{"formula": "Pb2Si7C", "sg": "#8", "xc": "PET-MAD-S 1.6 (machine-learned potential)", "unit cell volume (20 atoms) [Å³]": 432.9}
{"formula": "BiSrO2Br", "sg": "#11", "xc": "MACE-MPA-0 (machine-learned potential)", "unit cell volume (Z = 2) [Å³]": 237.4}
{"formula": "TaYMgCaO6", "sg": "#216", "xc": "SevenNet-l3i5 (machine-learned potential)", "unit cell volume [Å³]": 493.5, "number of atoms in the cell": 40}
{"formula": "InZn3La", "sg": "#107", "xc": "r2SCAN+rVV10", "unit cell volume [Å³]": 208.8, "number of formula units Z": 2, "volume per atom [Å³]": 20.88}
{"formula": "Ga18MgCa17Se18S27", "sg": "#156", "xc": "vdW-DF-cx", "unit cell volume [Å³]": 1928, "number of atoms in the cell": 81}
{"formula": "Re3Ba4NaO12", "sg": "#229", "xc": "DFT (r2SCAN)", "unit cell volume [Å³]": 540.0, "number of formula units Z": 2, "volume per atom [Å³]": 13.50}
{"formula": "AlGaTeSSe", "sg": "#1", "xc": "hybrid DFT (HSE06)", "unit cell volume (Z = 2) [Å³]": 267.2, "volume per atom [Å³]": 26.72}
{"formula": "Bi2Ba", "sg": "#11", "xc": "DFT (r2SCAN)", "unit cell volume [Å³]": 230.9, "number of formula units Z": 2, "volume per atom [Å³]": 38.49}
{"formula": "C15 ZrMo2", "sg": "Fd-3m", "xc": "revTPSS", "unit cell volume (Z = 8) [Å³]": 431.0}
{"formula": "triclinic V2NiO6", "xc": "r2SCAN+U", "unit cell volume (Z = 3) [Å³]": 293.5}
{"formula": "diamond (C)", "xc": "DFT (r2SCAN)", "unit cell volume (8 atoms) [Å³]": 45.12, "volume per atom [Å³]": 5.640}
{"formula": "MoV", "sg": "#227", "xc": "DFT (r2SCAN)", "unit cell volume (Z = 8) [Å³]": 230.1}
{"formula": "Ta5GeC4", "sg": "#160", "xc": "DFT (r2SCAN)", "unit cell volume (hexagonal axes) [Å³]": 368.7, "number of atoms in the cell": 30, "volume per atom [Å³]": 12.29}
{"formula": "kesterite Cu2ZnGeS4", "sg": "I-4", "xc": "DFT (PBE)", "unit cell volume (16 atoms) [Å³]": 306.4}
{"formula": "SnRu2Sc2Y2Ba", "sg": "#63", "xc": "r2SCAN+rVV10", "unit cell volume [Å³]": 814.4, "number of formula units Z": 4}
{"formula": "Co2MgO3", "sg": "#156", "xc": "DFT (PBE)", "remark": "not the ground state", "unit cell volume (6 atoms) [Å³]": 70.75}
{"formula": "Cd3Be3SSe5", "sg": "P3m1", "xc": "MACE-MPA-0+D3(BJ) (machine-learned potential)", "unit cell volume (Z = 1) [Å³]": 262.1}
{"formula": "RbK2BiSe3", "sg": "P213", "xc": "r2SCAN+rVV10", "unit cell volume [Å³]": 948.1, "number of formula units Z": 4, "volume per atom [Å³]": 33.86}
{"formula": "Mg6AsPN2", "sg": "#155", "xc": "r2SCAN+rVV10", "unit cell volume (hexagonal axes) [Å³]": 436.8, "number of formula units Z": 3}
{"formula": "Cd3ZnBa", "sg": "#107", "xc": "vdW-DF2", "unit cell volume [Å³]": 283.7, "number of formula units Z": 2, "volume per atom [Å³]": 28.37}
{"formula": "TaBa2SbO6", "sg": "#146", "xc": "DFT (r2SCAN)", "unit cell volume (hexagonal axes, Z = 3) [Å³]": 485.1}
{"formula": "Bi2S3O12", "sg": "#15", "xc": "DFT (r2SCAN)", "unit cell volume (68 atoms) [Å³]": 1170}
{"formula": "SrPbF6", "sg": "P312", "xc": "MS0", "unit cell volume [Å³]": 147.3, "number of formula units Z": 1}
{"formula": "Y2DyK3O6", "sg": "#12", "xc": "DFT (r2SCAN)", "unit cell volume [Å³]": 384.2, "number of atoms in the cell": 24}